First-principles data

[MACE-MPA-0 (machine-learned potential)] Nb₂Ru in Fmmm: frequency of the highest optical mode at Γ in the computed cell = 248.0 cm⁻¹
[hybrid DFT (HSE06)] Ba8In8O19 in Cm, N on O's site, site 4b at 0.22 0.11 0.26: (-/0) defect level above the top of the valence band = 1.34 eV, (-/0) defect level below the bottom of the conduction band = 1.17 eV
[DFT (r2SCAN)] W₂N₃ in Cm: equilibrium crystal shape (ECS) elongation = 1.03, equilibrium crystal shape (ECS) flatness = 1.173, relative area of the most exposed facet family in the Wulff construction = 22 %, surface energy weighted by Wulff facet area fractions = 2.48 J/m2, formation energy ΔE_f for a 5 nm crystallite = -0.349 eV/atom, Wadell sphericity of the Wulff polyhedron = 0.95
[DFT (r2SCAN)] D019 Co3Pt in P63/mmc: K_0 = 229 GPa
[hybrid DFT (HSE06)] K3DySc2Te6 in C2/m (remark: 4f levels left out): calculated E_g (direct) = 2.41 eV, calculated E_g (with SOC) = 1.38 eV, calculated smallest direct gap including spin–orbit coupling (SOC) = 2.12 eV
[DFT (r2SCAN)] YRh₄In₃ in R3̄m: In 5p orbital occupancy per atom = 2.0, occupied In 5p band centre relative to E_F = -3.78 eV
[hybrid DFT (HSE06)] ordered In₀.₄Ga₀.₄Al₀.₂As in I4̄m2, using the In₂Ga₂AlSb₅ cell parameters: calculated band gap E_g = 0.00 eV
[r2SCAN+rVV10] KTl₂AuO₂ in Pnnm: zz component of the K electric-field-gradient tensor in its principal axis system = 4.49 ×10²¹ V/m², η_Q(K) = 0.54, absolute value of eQV_zz/h at the potassium nucleus = 6.55 MHz, max. NQR freq. (K) = 3.43 MHz, zz component of the Tl electric-field-gradient tensor in its principal axis system = 45.1 ×10²¹ V/m², η_Q(Tl) = 0.31
[DFT (r2SCAN)] LiNi₃O₄ in Pm3̄m: maximum local magnetic moment = 1.43 μ_B, magnetization = 0.00 T, modulus of the electron spin polarization P(E_F) = 0.00 %, FM stabilisation energy against the most favourable competing order = -25 meV per magnetic atom
[r2SCAN shifted to the HSE06 gap] Fr₂ZnGe in Cmcm: calculated excess of the optical onset over the energy gap = 0.61 eV, direct absorption edge (α = 10 μm⁻¹) = 1.25 eV, coefficient of direct absorption for 589 nm light = 43 per μm, photovoltaic efficiency limit of a 0.5 μm film from direct optical transitions = 5.6 %
[DFT (r2SCAN)] Ni₄GeB (201) in P2₁/m, spin-unpolarized: surface energy γ = 1.86 J/m2
[vdW-DF3-opt1] Y₂AlSi₂ in Immm: E_form = -0.78 eV/atom
[DFT (r2SCAN)] Li3Te2 in P-3m1: density = 3.53 g/cc, E_hull (compound itself excluded from the hull) = 89 meV per atom, cohesive energy E_c = 2.84 eV/atom
[DFT (r2SCAN)] SrN₆ in Fddd: atomic volume = 14.9 Å³ per atom
[DFT (r2SCAN)] Cu₆AuZn₅ in Immm: mean Bader basin volume V_Bader of Cu = 12.4 Å^3, mean Bader basin volume V_Bader of Au = 18.9 Å^3, mean Bader basin volume V_Bader of Zn = 12.1 Å^3
[DFT (r2SCAN)] TiNiSi-type LaPtSn: C11 = 142 GPa, C12 = 56.3 GPa, C13 = 70.7 GPa, C22 = 160 GPa, C23 = 97.8 GPa, C33 = 145 GPa